Experiment gives CdGeP2 (I-42d) a band gap of 1.8 eV (chalcopyrite, 298 K) and a density of 4.618 g/cm³ (chalcopyrite, X-ray). Within r2SCANh, chalcopyrite CdGeP<sub>2</sub> is found to have a calculated least direct gap of 1.79 eV, a density of 4.59 g/cm³ and an energy above competing phases of -19 meV/atom. Within PET-OMAD-S+D3(BJ) (machine-learned potential), ZnLiSbO<sub>4</sub> in I-4, no. 82 is found to have a bulk modulus of 48 GPa. Nb<sub>8</sub>BaO<sub>14</sub> in Pbam, no. 55 was studied in r²SCAN, where its highest phonon frequency equals 745 cm-1, its highest longitudinal phonon frequency at gamma equals 745 cm-1, its mean phonon frequency equals 350 cm-1, its Debye temperature of the mean phonon frequency equals 671 K, its widest phonon gap equals 26 cm-1 and its zero point energy equals 65.0 meV/atom. A neutral Mn-on-Rh antisite (8-fold site) in Mg2MnRh3 in P4/mmm (24-atom cell) was studied in r²SCAN, where its density of states within about 0.4 eV of the Fermi level equals 0.598 states/eV per atom, its spin polarisation near the Fermi level equals -4.02 %, its net spin moment of the cell equals 4.679 μB and its largest spin moment on one atom equals 4.249 μB.